Computed values

Q: What does PBE give for Ba3Co2H12 (barium cobalt hydride) (No. 164)?
A: The cell volume V (Z = 1) is 214.7 Å³ and the volume per atom is 12.63 Å³.

Q: What does HSE06+D3 give for SnH (tin hydride) (No. 166) (remark: doubtful: it relaxed to a cell whose proportions differ from the given one's by over 8%)?
A: The conventional cell volume (hexagonal axes) is 250.8 Å³ and the number of formula units Z is 6.

Task: estimate the PBE result for BaNi4Cu5Ge4 (I4/mcm).
Answer: conventional cell volume (Z = 4) 819.8 Å³

Q: What does PBEsol give for MnAs (manganese arsenide) (No. 62)?
A: The unit-cell volume is 109.0 Å³ and the number of atoms in the cell is 8.

Q: What does r2SCAN give for Ti3TaSn2 intermetallic (No. 164)?
A: The cell volume is 108.7 Å³ and the number of formula units Z is 1.

Task: estimate the r2SCAN+D3(BJ)-ATM result for Sc2ZnTiO6 (scandium zinc titanium oxide) (No. 148).
Answer: unit cell volume (hexagonal axes) 334.1 Å³ and number of atoms in the cell 30

Q: What does AM05 give for Mg2SiS4 (No. 164)?
A: The unit cell volume (14 atoms) is 279.1 Å³.

Q: What does PET-OMat-S (machine-learned potential) give for Ta2RuCu intermetallic (No. 99)?
A: The volume of the unit cell is 62.45 Å³ and the number of atoms in the cell is 4.